Simulation summary

formula	space group	method	result
hexagonal FeTa3S6	P6322, #182	DFT-r2SCAN	mean on site force constant (Fe) 83 N/m; mean on site force constant (Ta) 300 N/m; mean on site force constant (S) 192 N/m
monoclinic C10H22MgO2	C2/c, #15	r2SCAN+rVV10	mean on site force constant (Mg) 163 N/m; mean on site force constant (H) 218 N/m; mean on site force constant (C) 745 N/m; mean on site force constant (O) 445 N/m
triclinic PbSbF7	P-1, #2	r2SCAN+rVV10	mean on site force constant (Pb) 92 N/m; mean on site force constant (Sb) 803 N/m; mean on site force constant (F) 149 N/m
shimazakiite-4O (calcium pyroborate)	-	DFT-r2SCAN	mean on site force constant (Ca) 141 N/m; mean on site force constant (B) 632 N/m; mean on site force constant (O) 341 N/m
cinnabar-type mercuric selenide	P3221, #154	r2SCAN+rVV10	mean on site force constant (Hg) 95 N/m; mean on site force constant (Se) 109 N/m
Tm6UO12	R-3	DFT-r2SCAN	mean on site force constant (Tm) 253 N/m; mean on site force constant (U) 675 N/m; mean on site force constant (O) 185 N/m
orthorhombic Pd2Zn	Pnma, #62	DFT-r2SCAN	mean on site force constant (Pd) 131 N/m; mean on site force constant (Zn) 110 N/m
cubic Cr3IrN	Pm-3m, #221	DFT-r2SCAN	mean on site force constant (Cr) 189 N/m; mean on site force constant (Ir) 141 N/m; mean on site force constant (N) 308 N/m
orthorhombic Al2SiO5	Pnnm, #58	DFT-r2SCAN	mean on site force constant (Al) 359 N/m; mean on site force constant (Si) 753 N/m; mean on site force constant (O) 349 N/m
cubic Mg6MnSe8	Fm-3m, #225	DFT-r2SCAN	mean on site force constant (Mg) 65 N/m; mean on site force constant (Mn) 156 N/m; mean on site force constant (Se) 96 N/m
KNaEuNbO5	P4/nmm	DFT-r2SCAN	mean on site force constant (K) 32 N/m; mean on site force constant (Na) 83 N/m; mean on site force constant (Eu) 191 N/m; mean on site force constant (Nb) 622 N/m; mean on site force constant (O) 190 N/m
orthorhombic Tm(SeO3)Cl	Pnma, #62	DFT-r2SCAN	mean on site force constant (Tm) 226 N/m; mean on site force constant (Se) 549 N/m; mean on site force constant (Cl) 58 N/m; mean on site force constant (O) 246 N/m
orthorhombic BaTm2Se4	Pnma, #62	r2SCAN+rVV10	mean on site force constant (Ba) 73 N/m; mean on site force constant (Tm) 123 N/m; mean on site force constant (Se) 97 N/m
rhombohedral In2Se3 (diindium triselenide)	R-3c, #167	r2SCAN+rVV10	mean on site force constant (In) 96 N/m; mean on site force constant (Se) 104 N/m
rhombohedral Lu3AlO6	R-3, #148	DFT-r2SCAN	mean on site force constant (Lu) 289 N/m; mean on site force constant (Al) 262 N/m; mean on site force constant (O) 205 N/m
monoclinic Be2Sn2AsP3	C2, #5	DFT-r2SCAN	mean on site force constant (Be) 127 N/m; mean on site force constant (Sn) 194 N/m; mean on site force constant (As) 173 N/m; mean on site force constant (P) 180 N/m
orthorhombic BaY2NiO5	Immm, #71	r2SCAN+U	mean on site force constant (Ba) 86 N/m; mean on site force constant (Y) 239 N/m; mean on site force constant (Ni) 253 N/m; mean on site force constant (O) 153 N/m
tetragonal NiRhTaO6	P42nm, #102	r2SCAN+U	mean on site force constant (Ni) 210 N/m; mean on site force constant (Rh) 586 N/m; mean on site force constant (Ta) 292 N/m; mean on site force constant (O) 222 N/m
hexagonal Tb3CuSnS7	P63, #173	DFT-r2SCAN	mean on site force constant (Tb) 113 N/m; mean on site force constant (Cu) 107 N/m; mean on site force constant (Sn) 243 N/m; mean on site force constant (S) 126 N/m
MgB2C2	Pnnm	DFT-r2SCAN	mean on site force constant (Mg) 142 N/m; mean on site force constant (B) 440 N/m; mean on site force constant (C) 450 N/m
orthorhombic CuAsS2	Pnma, #62	r2SCAN+rVV10	mean on site force constant (Cu) 82 N/m; mean on site force constant (As) 126 N/m; mean on site force constant (S) 136 N/m
AlF3	P4/nmm	DFT-r2SCAN	mean on site force constant (Al) 397 N/m; mean on site force constant (F) 183 N/m
cubic CuFeCr4Se8	F-43m, #216	DFT-r2SCAN	mean on site force constant (Cu) 70 N/m; mean on site force constant (Fe) 141 N/m; mean on site force constant (Cr) 158 N/m; mean on site force constant (Se) 132 N/m
BaSrLaWO6	P-1	r2SCAN+U	mean on site force constant (Ba) 101 N/m; mean on site force constant (Sr) 83 N/m; mean on site force constant (La) 215 N/m; mean on site force constant (W) 487 N/m; mean on site force constant (O) 151 N/m
monoclinic CaNbSi2O7	C2, #5	DFT-r2SCAN	mean on site force constant (Ca) 141 N/m; mean on site force constant (Nb) 411 N/m; mean on site force constant (Si) 711 N/m; mean on site force constant (O) 307 N/m
triclinic BaYCo2O5	P1, #1	r2SCAN+U	mean on site force constant (Ba) 100 N/m; mean on site force constant (Y) 168 N/m; mean on site force constant (Co) 238 N/m; mean on site force constant (O) 150 N/m
cubic Sr6TaO8	Fm-3m, #225	DFT-r2SCAN	mean on site force constant (Sr) 104 N/m; mean on site force constant (Ta) 412 N/m; mean on site force constant (O) 122 N/m
Sc2VO5	P1	r2SCAN+U	mean on site force constant (Sc) 241 N/m; mean on site force constant (V) 431 N/m; mean on site force constant (O) 215 N/m
orthorhombic Ce2MnN3	Immm, #71	DFT-r2SCAN	mean on site force constant (Ce) 199 N/m; mean on site force constant (Mn) 268 N/m; mean on site force constant (N) 152 N/m
rhombohedral NdGa3(BO3)4 (neodymium gallium borate)	R32, #155	DFT-r2SCAN	mean on site force constant (Nd) 231 N/m; mean on site force constant (Ga) 276 N/m; mean on site force constant (B) 622 N/m; mean on site force constant (O) 353 N/m
hexagonal La3AgSiSe7	P63, #173	DFT-r2SCAN	mean on site force constant (Ag) 86 N/m; mean on site force constant (La) 94 N/m; mean on site force constant (Si) 242 N/m; mean on site force constant (Se) 107 N/m
rhombohedral K3Au3Sb2	R-3m, #166	r2SCAN+rVV10	mean on site force constant (K) 27 N/m; mean on site force constant (Au) 75 N/m; mean on site force constant (Sb) 115 N/m